First-principles data

formula	space group	functional	remark	result
CoNi<sub>6</sub>Ga	R-3m, #166	r²SCAN	-	magnetic moment 5.14 μB/formula unit
HfNbInC	P6<sub>3</sub>mc, #186	r²SCAN	-	magnetic moment 0.00 μB per formula unit
FeCo<sub>6</sub>Ni<sub>2</sub>	Immm, #71	LDA	another spin order may be lower	net magnetisation per formula unit 13.45 μ_B
Ca<sub>2</sub>NiZn<sub>2</sub>P<sub>3</sub>	P6<sub>3</sub>/mmc, #194	r²SCAN	-	net magnetisation per formula unit 0.3 μ_B
Fe2CoO3	I4/mmm	PBEsol	doubtful; another spin order may be lower	magnetic moment 11.00 μB/formula unit
zinc-blende AlAs	F-43m	r2SCAN+rVV10	-	net magnetic moment 0.00 μB per formula unit
SrCaAl<sub>4</sub>	Imm2, #44	PBEsol	-	net moment per formula unit 0.00 μB
matlockite-type PbBrF	-	r²SCAN	-	net moment 0.00 μB/formula unit
CuRu3	Pm-3m	PBEsol	another spin order may be lower	net magnetisation per formula unit 1.42 μ_B
V<sub>3</sub>Se<sub>4</sub>Te<sub>2</sub>	P3m1, #156	optB88-vdW	other calculations of this phase find no net moment	total magnetic moment 2.81 μB per formula unit
CsSbF<sub>6</sub>	Cmcm, #63	PBE	-	net moment per formula unit 0.00 μB
DyPd5Ge	P4/mmm	r²SCAN	4f moments left out	magnetic moment 0.00 μB/formula unit